Simulation summary

B<sub>4</sub>MoTa<sub>3</sub>W<sub>4</sub> (Amm2) was studied in DFT (PBEsol), where its unit cell volume (Z = 2) equals 301.5 Å³.
CeS (Fm-3m) was studied in DFT (PBE), where its unit cell volume (Z = 4) equals 184.0 Å³.
RbSm2CuSe4 (Cmcm) was studied in hybrid DFT (HSE06), where its unit cell volume (Z = 4) equals 884.8 Å³.
O<sub>20</sub>P<sub>5</sub>Rb<sub>3</sub>Ti<sub>3</sub> (Pca2<sub>1</sub>) was studied in r2SCAN0, where its unit cell volume (Z = 4) equals 1690 Å³ and its volume per atom equals 13.63 Å³.